| Formula | Space group | Theory | d_NN(Si–S) [Å] | d_NN(Y–S) [Å] | d_NN(Y–At) [Å] |
|---|---|---|---|---|---|
| monoclinic Y3Si2S8At | C2/c | DFT (r2SCAN) | 2.11 | 2.85 | 3.17 |